## cubic LaS (100) deposited on orthorhombic FeP$_2$ (101)
r²SCAN+rVV10 results
shortest distance across the interface: 2.86 Å
interface dipole: -3.01 eV

## Pd$_2$Au$_2$Zn$_7$ (space group C2/m)
r²SCAN results
calculated electronic band gap E$_g$ with SOC included: 0.00 eV

## boron phosphide (BP) (space group P6$_3$/mmc), under biaxial strain of -0.75% in the (0001) plane
r²SCAN+rVV10 results
out-of-plane strain normal to (0001): -0.048 %

## TaMoS$_4$ (space group R3m), Sb$_{\mathrm{Ta}}$ defect, 1/4 substitution
r²SCAN+D3(BJ) results
remark: doubtful
density of states within about 0.4 eV of the Fermi energy: 0.228 states/eV per atom

## FeCmTeO$_6$ (space group P$\bar{3}$1c)
r²SCAN+U results
enthalpy of formation: -2.11 eV atom⁻¹

## Na$_2$VPN$_4$ (space group I$\bar{4}$)
r²SCAN results
electron effective mass in the ab plane: 2.9 m_e
electron m* (∥ c): 2.4 m_e

## TaNiCo$_4$ (space group F$\bar{4}$3m)
PET-OMat-S (machine-learned potential) results
lowest q = 0 optical phonon frequency ν$_{opt}$ (minus sign if imaginary): 74.50 cm⁻¹

## double perovskite Sr$_2$ZnMoO$_6$ (space group I4/m), n-type carriers
r²SCAN + SOC results
thermopower S with 1e+18 carriers/cm³ at 600 K: -763 μV/K
thermopower S with 1e+19 carriers/cm³ at 600 K: -565 μV/K
thermopower S with 1e+20 carriers/cm³ at 600 K: -368 μV/K
thermopower S with 1e+21 carriers/cm³ at 600 K: -183 μV/K

## rutile-type manganese(II) fluoride
B3LYP results
Debye temperature T$_D$: 398 K
experiment: Debye temperature = 392.4 K (rutile, 293 K, from elastic constants, Hill average of single-crystal constants, pulse ultrasonic)

## GeW$_2$O$_6$ (space group P4$_2$/mnm), temperature: 300
Boltzmann equation in r²SCAN+U results
remark: without scattering by spins
r2SCAN+U direction-averaged lattice thermal conductivity κ$_L$ at 300 K: 14.2 W/mK
r2SCAN+U BTE phonon thermal conductivity κ$_{ph}$ in the direction of poorest heat conduction at 300 K: 11.48 W/mK
ratio of κ$_{ph}$ along the most conductive direction to that along the least conductive (300 K, Boltzmann equation, r²SCAN+U): 1.36

## KZn2PuCl8 (space group R-3)
r²SCAN+rVV10 shifted to the HSE06 gap results
photon energy at which the direct absorption coefficient reaches 1 μm⁻¹: 5.66 eV
calculated excess of the optical onset over the energy gap: 2.00 eV
photon energy at which the direct absorption coefficient reaches 10 μm⁻¹: 6.27 eV
α at 589 nm (direct transitions only): 0.00 per μm
limiting efficiency of a 0.5-micrometre-thick solar cell based on the direct absorption spectrum: 0.1 %

## Ca$_2$Pt$_2$Si$_3$ (space group Cmcm)
r²SCAN results
average net Bader charge per Ca atom: 1.37 e
average net Bader charge per Pt atom: -1.22 e
average net Bader charge per Si atom: -0.10 e

## CaLaMg10 (space group Pmmm)
r²SCAN results
remark: metallic, and in good metals electrons carry most of the heat
Pugh's ratio B/G: 1.37
v$_l$: 5.66 km/s
shear-wave speed c$_s$: 3.44 km/s
average sound velocity: 3.80 km/s
Debye temperature T$_D$: 380 K
amorphous limit of the lattice thermal conductivity: 0.79 W/mK

## BaAu2SnSe4 (space group I222)
r²SCAN+rVV10 results
phonon free energy at 50 K: 19 meV/atom
phonon free energy at 100 K: 11 meV/atom
phonon free energy at 200 K: -20 meV/atom
phonon free energy at 298 K: -62 meV/atom
phonon free energy at 600 K: -236 meV/atom
phonon free energy at 1000 K: -526 meV/atom

## NiPt$_2$Au (space group P4/mmm)
r²SCAN results
R at λ = 450 nm: 61 %
R at λ = 550 nm: 68 %
R at λ = 633 nm: 69 %
R at λ = 650 nm: 70 %

## BaHoAuTe3 (space group Cmcm)
r²SCAN+rVV10 results
remark: 4f levels left out
energy above the convex hull: 0.0 meV/atom
ρ$_{calc}$: 7.79 g/cm^3
DFT+SOC formation energy: -1.426 eV atom⁻¹

## Ta$_5$Mo$_2$ (space group C2/m)
r²SCAN results
enthalpy of formation: -0.14 eV atom⁻¹

## Rb$_4$CrS$_4$ (space group P4$_2$/nmc)
r²SCAN+rVV10 results
enthalpy of formation: -1.24 eV atom⁻¹

## AgLi$_4$NBr$_2$ (space group R$\bar{3}$m)
MACE-MPA-0 (machine-learned potential) results
lowest q = 0 optical phonon frequency ν$_{opt}$ (minus sign if imaginary): 32.63 cm⁻¹

## Hf$_2$AgZn$_6$ (space group P6/mmm)
r²SCAN results
CIE L*: 78
colour parameter a*: 0.00
colour coordinate b*: 5
C*$_{ab}$: 5

## TlMn$_3$O$_8$ (space group C2/m)
r²SCAN+U results
calculated energy band gap: 0.00 eV

## V$_2$WO$_8$ (space group Cm)
r²SCAN results
maximum thickness-shear-mode (TSM) coupling coefficient k²: 12.4 %
max. e31,f (clamped film): 1.75 C m⁻²
highest piezoelectric harvester figure of merit: 21.5 GPa

## 2H-molybdenum disulfide, Ru$_{\mathrm{Mo}}$ defect
HSE results
zero-phonon line for electron capture in charge state +1: 1.09 eV
Franck-Condon shift d$_{FC}$ for capture of an electron by a center of charge +1: 0.19 eV
average phonon energy for electron capture in charge state +1: 23 meV
lower limit on the Huang–Rhys factor for electron capture by a center of charge +1: 8.0
classical electron capture barrier ΔE$_b$ (initial charge +1): 1.08 eV
peak photon energy emitted if electron capture by the +1 charge state is radiative: 0.90 eV

## gallium niobate (GaNbO$_4$) (space group C2/m), Ga$_{\mathrm{i}}$ defect
r²SCAN with HSE06 band edges results
remark: further charges may be stable
emission linewidth at 300 K for hole capture by the -1 charge state: 0.48 eV

## Ba$_3$B$_2$Se$_6$ (space group C2/m)
r²SCAN+rVV10 results
C44: 14.2 GPa
C55: 11.2 GPa
C66: 4.7 GPa
C15: -0.8 GPa
C25: 2.8 GPa
C35: -2.5 GPa

## arsenic (As) (space group Cmce)
r²SCAN+rVV10 results
energy per unit area required to peel a layer from the bulk: 27.2 meV/Å²
E$_{exf}$: 115 meV/atom
single-layer ionisation potential: 4.92 eV
monolayer electron affinity χ: 3.87 eV

## Fe$_{12}$N$_5$ (space group P$\bar{3}$1m)
r²SCAN results
Fe 3d PDOS at E$_F$ (states/eV/Fe atom): 0.73
N 2p PDOS at E$_F$ (states/eV/N atom): 0.14

## C$_{11}$H$_{11}$ClN$_2$O$_3$ (space group P$\bar{1}$)
r²SCAN+rVV10 results
C44: 7.1 GPa
C55: 8.3 GPa
C66: 3.2 GPa
C14: 1.3 GPa
C15: 0.8 GPa
C16: -1.2 GPa

## MgY$_2$Ga$_2$ (space group P4/mbm), (1 0 0) surface plane, t$_{film}$ = 11.0 Å
HISS+SOC results
calculated energy band gap: 0.00 eV

## Pb3SnS2Se2 (space group Pmm2), neutral Pb vacancy (site 2 of 3), 32-atom cell, from the pure elements
MACE-MPA-0 (machine-learned potential) results
formation energy: 1.33 eV

## Sr8Ru3N8 (space group C2/m)
r²SCAN results
relative change in magnetic moment per unit volumetric strain, (dM/M)/(dV/V): -0.01
bulk modulus (K): 66.9 GPa

## Y4Si3 (space group I-43d), (100) surface, ending in Si over 2 Y and, on the other side, ending in 2 Y over 2 Si
r²SCAN results
avg. surface energy γ$_s$: 1.42 J m-2
mean tensile surface stress τ (in-plane average): 0.6 N/m